First-principles data

r2SCAN+rVV10 run on Cd2ZnTe2Se (space group Cmc21), (310) surface, ending in CdTe over CdZnTeSe, from the bulk band edges finished: surface ionization potential (IP) = 5.6 eV
DFT (r2SCAN) run on NaCl-type cobalt monohydride(100) surface finished: surface ionization potential (IP) = 3.8 eV
r2SCAN+rVV10 run on TlLuSe2(0001) surface (space group #166), outermost layer a half layer of Tl, subsurface Se, from the bulk band edges finished: surface ionization potential (IP) = 3.5 eV
r2SCAN+rVV10 run on BaMg5Bi4(0001) surface (space group #164), outermost layer a half layer of Mg, subsurface Bi, from the bulk band edges finished: surface ionization potential (IP) = 4.1 eV
DFT (r2SCAN) run on NaNd3GeS7(10-10) surface (space group #173), outermost layer S, subsurface S and Nd, from the bulk band edges (remark: 4f levels left out) finished: surface ionization potential (IP) = 6.1 eV
r2SCAN+U run on ZrVF6 (space group Fm-3m), (100) surface, ending in half a plane of F over ZrVF4, 2 F and ZrVF4, from the bulk band edges finished: surface ionization potential (IP) = 5.2 eV
hybrid DFT (HSE06) run on Cu2BeSiSe4 (space group I-42m), (101) surface, ending in half a plane of Be over Se, from the bulk band edges finished: surface ionization potential (IP) = 5.9 eV
hybrid DFT (HSE06) run on NaAsS2(001) surface (space group #15), 8.2 Å film finished: surface ionization potential (IP) = 5.4 eV
hybrid DFT (HSE06) run on ordered CdTe0.5Se0.25S0.25(001) surface (space group #121), outermost layer a half layer of Cd, subsurface 2 Te, from the bulk band edges finished: surface ionization potential (IP) = 5.6 eV
DFT (r2SCAN) run on LiRhHfO4(110) surface (space group #74) finished: surface ionization potential (IP) = 4.7 eV
r2SCAN+U run on Sc3WO7(001) surface (space group #20), outermost layer 2 O, subsurface ScW, from the bulk band edges finished: surface ionization potential (IP) = 5.2 eV
DFT (LDA) run on YAgS2 (space group C2), (100) surface, 10.0 Å film finished: surface ionization potential (IP) = 6.1 eV
hybrid DFT (HSE06) run on C6H8CdN10O4(001) surface (space group #15), outermost layer H, subsurface H, C, a half layer of N, O, CNH, C, 2 N and H, from the bulk band edges finished: surface ionization potential (IP) = 6.3 eV
DFT (r2SCAN) run on Ca4Ti3O10 (space group Pbca), (001) surface finished: surface ionization potential (IP) = 4.6 eV
DFT (r2SCAN) run on Ca2Fe7O11 (space group C2/m), (11-1) surface, ending in CaFeO2 over O, from the bulk band edges finished: surface ionization potential (IP) = 2.7 eV
DFT (LDA) run on ordered Mg0.25Hg0.25Zn0.5S(11-20) surface (space group #160), 5.9 Å film finished: surface ionization potential (IP) = 6.2 eV